First-principles data

r2SCAN+rVV10 predicts that amorphous B0.48C0.08N0.39H0.05 (density 3.013 g/cm³) (remark: a learned potential made the glass; the glass is under strong stress; this method failed its lab check; its conductivities tend to be low) has a harmonic Allen-Feldman heat conductivity at 300 K of 2.11 W/m-K and a 300 K thermal diffusivity of 0.880 mm²/s.
r2SCAN+rVV10 gives amorphous SnO2-ZnO-Ga2O3 (molar ratio 73.6:22.8:3.6) (remark: a learned potential made the glass; this method failed its lab check; its conductivities tend to be low) a harmonic Allen-Feldman heat conductivity at 300 K of 0.791 W/m-K and a 300 K thermal diffusivity of 0.318 mm²/s.
r2SCAN+rVV10 gives amorphous Si59H29C12 at 2.250 g/cm³ (remark: a learned potential made the glass; the alloy has partly unmixed; this method failed its lab check; its conductivities tend to be low) a harmonic Allen-Feldman heat conductivity at 300 K of 0.609 W/m-K and a 300 K thermal diffusivity of 0.328 mm²/s.
r2SCAN+rVV10 gives amorphous S70As23In7 (remark: a learned potential made the glass; this method failed its lab check; its conductivities tend to be low) a harmonic Allen-Feldman heat conductivity at 300 K of 0.177 W/m-K and a 300 K thermal diffusivity of 0.126 mm²/s.
r2SCAN+rVV10 predicts that amorphous SiO2-ZrO2 (39 mol% ZrO2, balance SiO2) (remark: a learned potential made the glass; this method failed its lab check; its conductivities tend to be low) has a harmonic Allen-Feldman heat conductivity at 300 K of 0.748 W/m-K and a 300 K thermal diffusivity of 0.385 mm²/s.
r2SCAN+rVV10 predicts that amorphous Ge47S32Se21 (remark: a learned potential made the glass; this method failed its lab check; its conductivities tend to be low) has a harmonic Allen-Feldman heat conductivity at 300 K of 0.213 W/m-K and a 300 K thermal diffusivity of 0.141 mm²/s.
r2SCAN+rVV10 predicts that amorphous Te52Se43Ge5 (remark: a learned potential made the glass; this method failed its lab check; its conductivities tend to be low) has a harmonic Allen-Feldman heat conductivity at 300 K of 0.132 W/m-K and a 300 K thermal diffusivity of 0.110 mm²/s.
r2SCAN+rVV10 predicts that amorphous Si0.93Zr0.07O0.58N0.95 (remark: a learned potential made the glass; this method failed its lab check; its conductivities tend to be low) has a harmonic Allen-Feldman heat conductivity at 300 K of 1.14 W/m-K and a 300 K thermal diffusivity of 0.572 mm²/s.